Computed values

hexagonal TaB2 was studied in DFT (LDA), where its unit cell volume equals 26.53 Å³, its number of formula units Z equals 1 and its volume per atom equals 8.845 Å³.
Within PET-OMAD-S+D3(BJ) (machine-learned potential), Janus SnSSe (P3m1) is found to have a unit cell volume (3 atoms) of 66.90 Å³.
monoclinic Al1 Bi2 Cs3 (P21/c, no. 14) was studied in r²SCAN+rVV10, where its unit cell volume (24 atoms) equals 1123 Å³.
Within GFN1-xTB (tight binding), face-centered cubic Ti is found to have a unit cell volume (4 atoms) of 73.20 Å³ and a volume per atom of 18.30 Å³.
Within optPBE-vdW, Ti2Cu (Fmmm) is found to have a unit cell volume (12 atoms) of 186.3 Å³.
Mg2InHf3Ir6 (Immm) was studied in PET-OMat-S (machine-learned potential), where its unit cell volume (24 atoms) equals 398.6 Å³ and its volume per atom equals 16.61 Å³.
tetragonal Ga8 Ru1 U2 (P4/mmm, no. 123) was studied in DFT-PBEsol (remark: not the ground state), where its unit cell volume (Z = 1) equals 195.8 Å³ and its volume per atom equals 17.80 Å³.
orthorhombic Mg3 Te4 Y1 (Cmmm, no. 65) was studied in DFT-r2SCAN, where its unit cell volume equals 441.4 Å³ and its number of formula units Z equals 2.
Ti7Sb (I4/mmm) was studied in DFT-PBEsol, where its unit cell volume equals 272.3 Å³ and its number of atoms in the cell equals 16.
tetragonal Hf2 I1 Mg1 N3 (P4/mmm, no. 123) was studied in DFT-r2SCAN, where its unit cell volume equals 104.9 Å³ and its number of formula units Z equals 1.
tetragonal Au1 Co4 Ga5 (P4/mmm, no. 123) was studied in DFT-r2SCAN, where its unit cell volume equals 126.4 Å³ and its number of atoms in the cell equals 10.
Within BEEF-vdW, orthorhombic Pt1 Ru2 W1 (Amm2, no. 38) is found to have a unit cell volume (16 atoms) of 239.0 Å³.
ferberite (FeWO4) was studied in DFT-PBE, where its unit cell volume equals 134.8 Å³ and its number of formula units Z equals 2.
monoclinic Cs1 In1 Te3 (P21/c, no. 14) was studied in r²SCAN+rVV10, where its unit cell volume equals 845.0 Å³, its number of atoms in the cell equals 20 and its volume per atom equals 42.25 Å³.
Cu8Mn7PdO16 (P-1) was studied in r²SCAN+U, where its unit cell volume (Z = 1) equals 374.1 Å³.
rhombohedral Au2 Co18 Cu8 Ir1 Ni14 (R-3m, no. 166) was studied in DFT-r2SCAN, where its unit cell volume (hexagonal axes, Z = 3) equals 1447 Å³.
Within PET-OMat-S (machine-learned potential), trigonal Ge3 Pt2 Si1 (P3m1, no. 156) is found to have a unit cell volume of 133.3 Å³ and a number of formula units Z of 1.
Within DFT-HSE06, Mg2CdZn3Se6 (P3m1) is found to have a unit cell volume of 241.4 Å³ and a number of formula units Z of 1.
Cs4Be2SnGeTe8 (F222) was studied in r²SCAN+rVV10, where its unit cell volume equals 2541 Å³ and its number of atoms in the cell equals 64.
TiSiC2 (R3m) was studied in r²SCAN+rVV10, where its unit cell volume (hexagonal axes) equals 259.5 Å³ and its number of atoms in the cell equals 24.
TiNbRu2 (P4/mmm) was studied in DFT-r2SCAN, where its unit cell volume equals 60.16 Å³ and its number of formula units Z equals 1.
Within DFT-r2SCAN, rhombohedral As1 Na1 Te2 (R-3m, no. 166) is found to have a unit cell volume (hexagonal axes) of 344.5 Å³ and a number of formula units Z of 3.
monoclinic Nb1 O8 Ta1 Y2 (P2, no. 3) was studied in MACE-MPA-0 (machine-learned potential), where its unit cell volume equals 152.6 Å³ and its number of formula units Z equals 1.
Cs2InAlH6 (Fm-3m) was studied in DFT-PBEsol, where its unit cell volume equals 646.2 Å³, its number of atoms in the cell equals 40 and its volume per atom equals 16.15 Å³.